Simulation summary

| Compound | Symmetry | Method | Result |
|---|---|---|---|
| rhombohedral lithium hexafluorobismuthate (LiBiF6) | R-3, rhombohedral | DFT (PBE) | net magnetic moment 0.00 μB per formula unit |
| Co7Ge | Fm-3m | DFT (r2SCAN) | total magnetic moment per formula unit 11.82 μB |
| rhombohedral Sn3Bi2 | R-3m, rhombohedral | r2SCAN+rVV10 | total magnetic moment 0.00 μB/formula unit |
| cubic Li2PtPb | F-43m, cubic | r2SCAN+rVV10 | total spin moment per formula unit 0.00 μB |